r2SCAN meta-GGA predicts that Sr3Ag9Ga2 in Immm has a unit cell volume of 627.8 Å³ and a number of atoms in the cell of 28. MACE-MPA-0 (machine-learned potential) gives hexagonal close-packed lutecium a unit cell volume (2 atoms) of 58.11 Å³.